Computed values

compound & space group & method & hot-hole cooling rate due to polar phonons [eV/ps] & hot-hole polar optical phonon emission time [fs] & hot-hole effective mass m$_h$* [m₀] & dielectric factor 1/ε$_∞$ − 1/ε_0 in the Fröhlich cooling rate \\
\hline
KGeAs & R3m, rhombohedral & r²SCAN+rVV10 & 0.297 & 38.4 & 0.477 & 0.0220 \\